First-principles data

Q: What does r2SCAN give for Y₃RhO₆ in R3̄, #148?
A: The magnetic moment per formula unit is 0.00 μB.

Task: estimate the r2SCAN result for Ba₅Cr₅O₁₄ in P3̄m1, #164 (remark: the magnetic order is undecided).
Answer: magnetic moment per formula unit 0.00 μB